Simulation summary

PET-OMAD-S (machine-learned potential) gives monoclinic Ag4Hf2S4TeSe (space group #8) a unit-cell volume of 558.1 Å³ and a number of formula units Z of 2.

PET-OMAD-S+D3(BJ) (machine-learned potential) predicts that monoclinic Y2Sc3InN6 (space group #12) has a unit cell volume of 291.0 Å³ and a number of formula units Z of 2.

DFT-r2SCAN predicts that Sc4Ni2In3Si (space group Amm2) has a conventional cell volume (100 atoms) of 1921 Å³.

DFT-PBE predicts that monoclinic InGa2AlP4 (space group #8) has a unit cell volume of 354.3 Å³, a number of atoms in the cell of 16 and a volume per atom of 22.14 Å³.

DFT-r2SCAN predicts that monoclinic LiCaFeSb2 (space group #14) has a unit-cell volume (20 atoms) of 507.2 Å³ and a volume per atom of 25.36 Å³.

DFT-r2SCAN predicts that simple cubic bismuth has a volume of the conventional unit cell of 34.51 Å³ and a number of atoms in the cell of 1.

DFT-r2SCAN gives cubic CuNiTe (space group #216) a conventional cell volume of 197.8 Å³ and a number of formula units Z of 4.

GFN1-xTB (tight binding) gives orthorhombic SnSi7 (space group #35) a conventional cell volume of 388.3 Å³ and a number of formula units Z of 2.